DFT results

Within PBEsol, CuBiS2 (space group Pnma) is found to have a unit cell volume (16 atoms) of 339.1 Å³ and a volume per atom of 21.19 Å³.
Within PBE, YSc4AlN6 (space group C2) is found to have a unit cell volume of 279.0 Å³, a number of formula units Z of 2 and a volume per atom of 11.63 Å³.
NiAuPb2 (space group P-3m1) was studied in vdW-DF2, where its volume of the unit cell (4 atoms) equals 104.0 Å³ and its volume per atom equals 25.99 Å³.
Sr5Ge2Bi (space group I4/mcm) was studied in r2SCAN+rVV10, where its volume of the conventional unit cell equals 1081 Å³, its number of formula units Z equals 4 and its volume per atom equals 33.79 Å³.
La2ScGaO6 (space group P-6m2) was studied in PBE, where its volume of the unit cell (Z = 1) equals 148.6 Å³.
cubic potassium tantalate was studied in revTPSS, where its unit cell volume (Z = 1) equals 64.58 Å³.
Within PBEsol, ordered In0.5Al0.5BN2 (space group I-4) is found to have a unit cell volume of 140.1 Å³ and a number of atoms in the cell of 16.
Within r2SCAN, Ge4Se2STe (space group Cmmm) is found to have a unit cell volume of 361.4 Å³, a number of formula units Z of 2 and a volume per atom of 22.59 Å³.
osbornite (titanium nitride) was studied in r2SCAN, where its volume of the conventional unit cell equals 76.28 Å³ and its number of atoms in the cell equals 8.
TaTi3Si4 (space group Pm) was studied in SevenNet-l3i5 (machine-learned potential), where its unit cell volume equals 120.0 Å³ and its number of atoms in the cell equals 8.
Within HSE06, Y2Zn2Tl (space group P4/mbm) is found to have a unit cell volume of 232.4 Å³ and a number of formula units Z of 2.
RbICl (space group I4/mmm) was studied in r2SCAN+rVV10, where its cell volume V (Z = 4) equals 469.4 Å³.
ZnAgCu (space group I4mm) was studied in HSE06, where its cell volume (6 atoms) equals 87.72 Å³ and its volume per atom equals 14.62 Å³.
Ta3B4 (space group Immm) was studied in r2SCAN+SOC, where its volume of the conventional unit cell equals 144.1 Å³, its number of atoms in the cell equals 14 and its volume per atom equals 10.29 Å³.
quadruple perovskite LaCu3Ru4O12 was studied in r2SCAN, where its cell volume V (40 atoms) equals 416.8 Å³ and its volume per atom equals 10.42 Å³.
Within r2SCAN, Y2Ti4Co3N3 (space group C2/c) is found to have a volume of the conventional unit cell (48 atoms) of 636.0 Å³.
Within r2SCAN, Al (space group Fm-3m) is found to have a cell volume V of 63.71 Å³ and a number of atoms in the cell of 4.
galena (lead sulfide) was studied in PBEsol, where its unit cell volume equals 206.2 Å³ and its number of atoms in the cell equals 8.
Y3TiNi8 (space group R3m) was studied in r2SCAN, where its unit cell volume (hexagonal axes) equals 517.0 Å³ and its number of formula units Z equals 3.
LaNiRuSn2 (space group I-4m2) was studied in HSE06, where its unit-cell volume (Z = 2) equals 213.3 Å³.
Within HSE06, TaAlN (space group P4/nmm) is found to have a unit cell volume (Z = 2) of 80.02 Å³ and a volume per atom of 13.34 Å³.
Within r2SCAN, Ti2HfVGe4Si4 (space group C222) is found to have a unit-cell volume (24 atoms) of 360.8 Å³ and a volume per atom of 15.03 Å³.
AgYScAl (space group F-43m) was studied in HSE06, where its unit-cell volume equals 355.0 Å³ and its number of atoms in the cell equals 16.
Within r2SCAN, Fe4Rh3Pt (space group I4/mmm) is found to have a volume of the unit cell (Z = 2) of 215.5 Å³.